DFT results

## SrAuP (space group P2₁3)
PET-OMAD-S (machine-learned potential) results
unit-cell volume (12 atoms): 280.8 Å³
volume per atom: 23.40 Å³

## Zr₂TiC₃ (space group Immm)
MACE-MPA-0 (machine-learned potential) results
cell volume V (12 atoms): 148.3 Å³

## TaVN₂ (space group P3m1)
PBEsol results
conventional cell volume: 133.9 Å³
number of formula units Z: 3
volume per atom: 11.16 Å³

## Na₄GaI₅ (space group C2/m)
PBEsol results
unit cell volume: 661.7 Å³
number of atoms in the cell: 20

## Li2MgGeTe4 (space group I-4)
CHGNet 0.3.0 (machine-learned potential) results
unit-cell volume (Z = 2): 496.9 Å³

## ScTiIr₅P₂ (space group P4/mmm)
PBEsol results
unit cell volume: 130.0 Å³
number of atoms in the cell: 9

## Mg₂ScSn (space group P4/mmm)
LDA results
conventional cell volume (Z = 1): 81.46 Å³
volume per atom: 20.37 Å³

## Sr₃In₂Bi₄ (space group Pnnm)
r2SCAN+rVV10 results
volume of the conventional unit cell (18 atoms): 640.4 Å³
volume per atom: 35.58 Å³

## Ge₁₁Si (space group P3m1)
r2SCAN+D3(BJ) results
unit cell volume: 268.4 Å³
number of atoms in the cell: 12
volume per atom: 22.36 Å³

## Nb₃Ru₂Cu (space group P4/mmm)
r2SCAN results
volume of the conventional unit cell (Z = 1): 92.90 Å³

## TaW₃ (space group P4/mmm)
HSE06 results
cell volume V (Z = 1): 65.08 Å³

## TiHfW₂N₄ (space group Pmm2)
MACE-MPA-0 (machine-learned potential) results
volume of the unit cell: 82.78 Å³
number of formula units Z: 1

## Bi₂In₃OF₁₃ (space group P1̄)
r2SCAN+rVV10 results
volume of the conventional unit cell (Z = 2): 487.2 Å³

## Sc₁₃N₁₅ (space group I4mm)
r2SCAN results
conventional cell volume (Z = 2): 703.4 Å³
volume per atom: 12.56 Å³

## Pb2V2O5(SeO3)2 (space group P-1)
HSE06 results
unit cell volume: 491.0 Å³
number of atoms in the cell: 34

## BaMgCoGa₂ (space group P4/mmm)
PBEsol results
unit cell volume (5 atoms): 105.3 Å³

## ScTi2 (space group Pmmn)
r2SCAN results
cell volume: 235.2 Å³
number of atoms in the cell: 12

## K4Ag2SbBi (space group Amm2)
PBEsol results
unit cell volume: 539.6 Å³
number of formula units Z: 2

## SrCaHfIrO6 (space group I-4)
PBEsol results
unit cell volume (20 atoms): 248.9 Å³
volume per atom: 12.44 Å³

## Ta₂TiMoSi₄ (space group Pmm2)
OFR2 results
unit cell volume (Z = 1): 121.5 Å³
volume per atom: 15.19 Å³

## wurtzite ZnSe (space group P63mc)
r2SCAN results
unit cell volume (Z = 2): 90.56 Å³

## LaCo₃ (space group R3̄m)
r2SCAN results
cell volume V (hexagonal axes, Z = 9): 571.7 Å³

## K₂AuBr₂Cl₂ (space group Cmmm)
PBEsol results
unit cell volume (Z = 2): 430.6 Å³

## RbKAuAs (space group P2₁/m)
HSE06 results
unit cell volume: 255.3 Å³
number of formula units Z: 2

## vacancy-ordered double perovskite Cs₂WCl₆ (space group Fm3̄m)
r2SCAN results
unit cell volume: 1095 Å³
number of formula units Z: 4

## Ag₂HgGeS₄ (space group Pc)
r2SCAN results
unit cell volume (16 atoms): 370.7 Å³

## GeIBr (space group C2/m)
LDA results
volume of the conventional unit cell: 365.9 Å³
number of atoms in the cell: 12
volume per atom: 30.49 Å³

## CuBiS₂ (space group R3m)
PET-OMat-S (machine-learned potential) results
cell volume (hexagonal axes, Z = 3): 287.0 Å³
volume per atom: 23.92 Å³

## ZrTa₂O₇ (space group Pnma)
r2SCAN+rVV10 results
conventional cell volume: 462.4 Å³
number of atoms in the cell: 40

## orpiment (As₂S₃)
rVV10 results
unit cell volume: 479.4 Å³
number of formula units Z: 4
volume per atom: 23.97 Å³

## Mg₂ZnSb₂ (space group P3m1)
r2SCAN results
cell volume V: 123.2 Å³
number of atoms in the cell: 5
volume per atom: 24.64 Å³

## PrFeGe₂ (space group Cmcm)
r2SCAN results
remark: doubtful
cell volume (16 atoms): 313.6 Å³